1. Sr$_{2}$LaFe$_{3}$O$_{9}$ [P$\bar{3}$m1]: DFT-PBEsol conventional cell volume 164.4 Å³, number of atoms in the cell 15
2. Pd2Si [I4/mmm]: TM volume of the conventional unit cell (6 atoms) 90.78 Å³, volume per atom 15.13 Å³
3. MoIr$_{3}$ [Pm$\bar{3}$m]: DFT-PBE unit cell volume (Z = 1) 58.51 Å³
4. UCu$_{2}$Si$_{2}$ [I4/mmm]: DFT (r2SCAN) volume of the conventional unit cell (10 atoms) 158.6 Å³
5. CsRbNbI$_{6}$ [F$\bar{4}$3m]: PET-OMAD-S (machine-learned potential) cell volume (Z = 4) 1427 Å³
6. Sr4CuO5 [Cmcm]: hybrid DFT (HSE06) volume of the conventional unit cell 643.2 Å³, number of formula units Z 4, volume per atom 16.08 Å³
7. Sn2TeSe [Pmc21]: DFT (r2SCAN) unit cell volume 249.4 Å³, number of formula units Z 2, volume per atom 31.17 Å³
8. K$_{3}$ScH$_{2}$F$_{4}$ [C2/m]: r2SCAN+rVV10 unit cell volume 345.8 Å³, number of atoms in the cell 20
9. Ag$_{4}$PtCu$_{3}$ [C2/m]: EAM (force field) unit cell volume 238.7 Å³, number of atoms in the cell 16
10. RbCs$_{2}$Bi [Fm$\bar{3}$m]: hybrid DFT (HSE06) cell volume 814.0 Å³, number of formula units Z 4
11. GeSi$_{2}$N$_{4}$ [P2$_{1}$/m]: GFN1-xTB (tight binding) unit cell volume 165.7 Å³, number of formula units Z 2, volume per atom 11.83 Å³
12. Cd2Zn3 [P-3m1]: r2SCAN+SOC unit cell volume 95.55 Å³, number of atoms in the cell 5
13. Ru$_{6}$Co$_{6}$CuNi$_{3}$ [Fmm2]: DFT (r2SCAN) (remark: doubtful) volume of the conventional unit cell 768.5 Å³, number of formula units Z 4, volume per atom 12.01 Å³
14. LiV$_{2}$O$_{5}$ [P1]: r2SCAN+U unit cell volume (Z = 2) 184.5 Å³
15. α-Sn: RPBE volume of the unit cell 304.2 Å³, number of atoms in the cell 8
16. KRbLaYTe$_{2}$S$_{2}$ [P2/m]: hybrid DFT (HSE06) conventional cell volume 272.0 Å³, number of formula units Z 1
17. Ca$_{2}$SeTe [R$\bar{3}$m]: DFT-PBEsol volume of the conventional unit cell (hexagonal axes, 12 atoms) 337.2 Å³
18. Sr$_{2}$SnWO$_{6}$ [P2$_{1}$/c]: DFT (r2SCAN) unit-cell volume (Z = 4) 616.4 Å³
19. Ca$_{3}$Mn$_{2}$Cu$_{2}$P$_{4}$ [P$\bar{3}$m1]: DFT (r2SCAN) cell volume V 206.6 Å³, number of formula units Z 1
20. WNi$_{7}$ [Fm$\bar{3}$m]: DFT-PBEsol unit cell volume 351.5 Å³, number of formula units Z 4
21. SnGe$_{2}$SiO$_{8}$ [P$\bar{1}$]: SevenNet-l3i5+D3(BJ) (machine-learned potential) conventional cell volume 117.1 Å³, number of formula units Z 1
22. BaMg$_{3}$O$_{4}$ [Cmmm]: TM unit cell volume 197.5 Å³, number of atoms in the cell 16, volume per atom 12.35 Å³
23. hexagonal Sc3In [P63/mmc]: HISS unit cell volume (Z = 2) 187.7 Å³
24. VCo$_{3}$ [P6$_{3}$/mmc]: DFT (LDA) volume of the conventional unit cell 242.6 Å³, number of formula units Z 6, volume per atom 10.11 Å³